Q: What does r2SCAN with HSE06 band edges give for Sc on Mg's site in SrMgF4 (Cmc21) (in the growth that favours it most)?
A: The formation energy with Fermi level at valence band top (charge +1) is -6.77 eV, the formation energy with Fermi level at valence band top (charge 0) is 1.28 eV, the formation energy with Fermi level at valence band top (charge -1) is 9.96 eV, the formation energy with Fermi level at valence band top (charge -2) is 19.11 eV and the formation energy with Fermi level at valence band top (charge -3) is 28.97 eV.

Q: What does r2SCAN give for Cu2InAlSe3S (P1)?
A: The elastic constant (C24) is 0.6 GPa, the elastic constant (C25) is 0.0 GPa, the elastic constant (C26) is 0.9 GPa, the elastic constant (C34) is 0.6 GPa, the elastic constant (C35) is -0.5 GPa and the elastic constant (C36) is 0.0 GPa.

Q: What does LDA give for barium strontium telluride (BaSrTe2) (P4/mmm, No. 123)?
A: The volume is 38.1 Å³/atom.

Task: estimate the r2SCAN result for Sc5Sn2Sb2 (Cmce).
Answer: states at Fermi level with spin-orbit coupling 0.57 per eV per atom

Task: estimate the r2SCAN+rVV10 with HSE06 band edges result for Mg_Sb in Sb2S3 (C2/m, No. 12) (site 4i at 0.13 0 0.49, in the growth that favours it most).
Answer: formation energy with Fermi level in mid gap 0.68 eV

Q: What does r2SCAN give for Nb2SbO6 (C2/c, No. 15)?
A: The nearest neighbours (Nb–O) is 1.84 Å and the nearest neighbours (Sb–O) is 2.02 Å.

Q: What does r2SCAN give for zinc chromium nitride (ZnCrN2) (Pna21, No. 33)?
A: The site moments (Cr) is 1.70 μB.

Q: What does HSE06 + SOC give for strontium bismuth oxide (SrBiO3) (C2/c, No. 15)?
A: The undoped Seebeck coefficient (best conducting, 900 K) is -398 μV/K, the undoped Seebeck coefficient (second, 900 K) is -179 μV/K and the undoped Seebeck coefficient (third, 900 K) is -355 μV/K.

Q: What does r2SCAN give for Ba3Ag2Al7 intermetallic (R-3m, No. 166)?
A: The resistivity times mean free path along worst axis is 19.9 ×10⁻¹⁶ Ω m².

Q: What does HSE06 give for cesium silver gold selenide (CsAgAu2Se2) (C2/m, No. 12)?
A: The calculated band gap is 2.58 eV.

Task: estimate the r2SCAN+rVV10 shifted to the HSE06 gap result for potassium sodium neptunium bromide (KNaNpBr6) (P-31c, No. 163).
Answer: onset of direct absorption at 1 per μm 3.18 eV, calculated onset above band gap 0.11 eV, onset of direct absorption at 10 per μm 3.82 eV, direct absorption at 589 nm 0.00 per μm and efficiency of an ideal solar cell 0.5 μm thick by direct absorption 1.4 %

Task: estimate the PET-OMat-S (machine-learned potential) result for RhNiSb (P4/nmm).
Answer: formation energy -0.27 eV/atom